Computed values

LiCuMnGeO4 (space group I-4), start: HSE06 by G₀W₀@HSE06 → HSE06+G0W0 band gap 2.19 eV, spin-conserving Eg^dir (G0W0/HSE06) 2.36 eV, spin splitting of the conduction band edge (HSE06+G0W0) 0.00 eV, valence band edge spin splitting (HSE06+G0W0) 0.00 eV